- Mn-Pd-Al compound MnPd4Al5 (P4/mmm, no. 123): SevenNet-0 (machine-learned potential) unit cell volume 143.3 Å³, number of atoms in the cell 10, volume per atom 14.33 Å³
- Ni2AgS4 (nickel silver sulfide) (P2/m, no. 10): PBEsol volume of the conventional unit cell (14 atoms) 231.5 Å³
- Ag2BeSnTe4 (silver beryllium tin telluride) (I-42m, no. 121): HSE06+D3 volume of the conventional unit cell (16 atoms) 457.8 Å³
- Bi2Te3-type In2Te3 (R-3m): rev-vdW-DF2 unit cell volume (hexagonal axes, 15 atoms) 461.7 Å³
- Sc5GeO5 (C2/m, no. 12): r2SCAN unit cell volume (Z = 2) 318.3 Å³
- Nb-Rh compound NbRh2 (Cmcm, no. 63): r²SCAN+rVV10 unit cell volume (Z = 4) 178.3 Å³
- Ti2NbRe (F-43m): r2SCAN cell volume (16 atoms) 263.0 Å³
- Nb6FeRh (Pm-3): r2SCAN unit-cell volume (8 atoms) 132.7 Å³